Computed values

Mg4FeO5 (P-1) | r2SCAN+U | elastic constant (C11) 301 GPa | elastic constant (C12) 85.1 GPa | elastic constant (C13) 78.5 GPa | elastic constant (C22) 339 GPa | elastic constant (C23) 77.3 GPa | elastic constant (C33) 353 GPa
Ba2ZnSb2 (Ibam), K-for-Ba substitution (KBa) | HSE | transition level above valence band (0/-1) 0.02 eV | transition level below conduction band (0/-1) 0.78 eV
ordered Ge0.1875Si0.8125 (P1), P-for-Ge substitution (PGe), 1a site (0, 0, 0), most favorable growth conditions for the defect | r2SCAN with HSE06 band edges (remark: further charges may be stable) | formation energy with Fermi level in mid gap 0.31 eV
Ba2YCrO6 (Fm-3m) | r2SCAN+U | energy above hull 96 meV/atom | density 6.11 g/cm³
Ta9VMo6 (P4mm), intermediate pair | MS-PBEl (remark: doubtful: it includes the strain energy of another functional's geometry) | interaction energy of the pair (negative for attraction) -0.019 eV
C12H24CuN10O8 (P-1) | r2SCAN+rVV10 | electrons per atom (filled shells, N 2p) 3.3 | band centre from the valence band top (filled shells, N 2p) -4.34 eV | electrons per atom (filled shells, H 1s) 0.5 | band centre from the valence band top (filled shells, H 1s) -6.81 eV
Ti2O(PO4)2 (P-1), missing Ti atom (VTi), 2i Wyckoff site with reduced coordinates (0.14, 0.38, 0.31) | r2SCAN with HSE06 band edges | transition level above valence band (+2/+1) 1.16 eV | transition level below conduction band (+2/+1) 3.64 eV | transition level above valence band (-1/-2) 2.58 eV | transition level below conduction band (-1/-2) 2.22 eV | transition level above valence band (-3/-4) 3.50 eV | transition level below conduction band (-3/-4) 1.29 eV
KPuO2 (P6_3/mmc) | r²SCAN | energy above hull 5 meV/atom | cohesive energy 5.16 eV/atom | density 7.52 g/cm³ | formation energy with spin-orbit coupling -2.699 eV/atom